First-principles data

At the GGA-PBEsol level, C4CrMo4Ta (P2/m, monoclinic) shows a volume of the unit cell (10 atoms) of 112.4 Å³ and a volume per atom of 11.24 Å³.
According to optB88-vdW, CdGaInSe2Te2 (C2, monoclinic) has a unit cell volume (Z = 2) of 442.0 Å³.
According to GGA-PBEsol, C3Nb3Y (Cm, monoclinic) has a volume of the conventional unit cell of 569.5 Å³ and a number of formula units Z of 6.
According to r2SCAN meta-GGA, GaKTe2 (I-42d, tetragonal) has a volume of the conventional unit cell (Z = 4) of 582.5 Å³.
According to r²SCAN+rVV10, AgK2PSe4 (Fddd, orthorhombic) has a unit cell volume (64 atoms) of 1835 Å³.
According to PBE+U, Ba2NiO6V (Fm-3m, cubic) has a cell volume (40 atoms) of 518.4 Å³.
At the HSE06 hybrid DFT level, dilithium carbonate (P4_2mc, tetragonal) shows a unit cell volume (Z = 2) of 137.9 Å³.
At the rVV10 level, PtS2 (Pa-3) shows a unit cell volume of 212.6 Å³ and a number of formula units Z of 4.
According to GGA-PBE, Au3Sr7 (P6_3mc, hexagonal) has a cell volume (Z = 2) of 777.0 Å³.
According to r2SCAN meta-GGA, AlC2Nb4 (Cmcm, orthorhombic) has a unit-cell volume of 393.1 Å³, a number of atoms in the cell of 28 and a volume per atom of 14.04 Å³.
At the r2SCAN meta-GGA level, IrRuTaZn (F-43m, cubic) shows a unit-cell volume (Z = 4) of 233.9 Å³.
According to PET-OMAD-S (machine-learned potential), Bi2GeSe2Te2 (I-4m2, tetragonal) has a unit cell volume of 422.7 Å³ and a number of atoms in the cell of 14.
At the DFT-LDA level, rock-salt cadmium(II) oxide shows a volume of the conventional unit cell (8 atoms) of 99.04 Å³.
According to DFT-LDA, AsMgPd2 (Fm-3m, cubic) has a volume of the unit cell (Z = 4) of 239.9 Å³.
According to GGA-PBEsol, As2In4PSb (Cm, monoclinic) has a unit cell volume of 460.7 Å³, a number of formula units Z of 2 and a volume per atom of 28.79 Å³.
According to r2SCAN meta-GGA, forsterite (Mg2SiO4) (Pnma) has a unit-cell volume of 289.2 Å³ and a number of formula units Z of 4.